Simulation summary

Al2SnO4 (Ama2), (100) surface / DFT (r2SCAN) / surface energy 0.9 J/m2
monoclinic Sr2KSbBr8 (P2/m, no. 10) / r²SCAN+rVV10 shifted to the HSE06 gap / refractive index at 589 nm (at 36° from c) 2.02 / refractive index at 589 nm (along b) 2.02 / refractive index at 589 nm (at 36° from a) 2.03
Tl2CdGeS4 (I-42m) / evGW0@PBEsol / theoretical smallest direct gap 1.860 eV
hexagonal SnMn3 (P6_3/mmc, no. 194) / HSEsol / Debye temperature 316 K
NdMg12 (I4/mmm) / DFT (r2SCAN) / interband ε2 (3 eV) 6.1 / interband ε2 (5 eV) 1.1
rhombohedral GaAu4MgSc2 (R-3m, no. 166) / DFT (r2SCAN) / states at Fermi level with spin-orbit coupling 0.37 per eV per atom
tetragonal ordered Mg0.5Cd2.5As2 (I4_1/a, no. 88) / r²SCAN+rVV10 / density 5.87 g/cm³ / energy above competing phases 1 meV/atom / cohesive energy 2.33 eV/atom
BaCoSbO5 (C2/c) / r²SCAN+U / formation energy -1.9 eV/atom